First-principles data

## SnAu (#63)
r2SCAN results
volume of the conventional unit cell: 177.1 Å³
number of atoms in the cell: 8
volume per atom: 22.14 Å³

## MoZrS2Te2 (#187)
vdW-DF-cx results
volume of the conventional unit cell: 132.9 Å³
number of atoms in the cell: 6
volume per atom: 22.16 Å³

## Sn4Ni3Co3TeS3 (#8)
LDA results
volume of the conventional unit cell (Z = 2): 439.9 Å³
volume per atom: 15.71 Å³

## Sb2AgTe4 (P3m1)
rev-vdW-DF2 results
volume of the conventional unit cell (7 atoms): 220.1 Å³

## Sn6Sr (#166)
r²SCAN+rVV10 results
volume of the conventional unit cell (hexagonal axes, Z = 3): 726.4 Å³

## RuGa3 (P42/mnm)
r2SCAN results
volume of the conventional unit cell (Z = 4): 280.8 Å³

## L10 FePd (P4/mmm)
r2SCAN results
volume of the conventional unit cell: 27.48 Å³
number of formula units Z: 1

## Hf4CoCu (P4/mmm)
r2SCAN results
volume of the conventional unit cell (Z = 1): 109.3 Å³
volume per atom: 18.21 Å³

## BiScSe2Cl2 (#8)
r²SCAN+D3(BJ) results
volume of the conventional unit cell: 666.9 Å³
number of formula units Z: 4
volume per atom: 27.79 Å³

## In7PdHg16Ag8Se32 (#1)
r²SCAN+rVV10 results
volume of the conventional unit cell (Z = 1): 1788 Å³

## InCuAuNi (#93)
PET-OMat-S (machine-learned potential) results
volume of the conventional unit cell: 243.8 Å³
number of formula units Z: 4
volume per atom: 15.23 Å³

## Sr2HfTiO6 (I4/m)
PBE results
volume of the conventional unit cell: 261.5 Å³
number of formula units Z: 2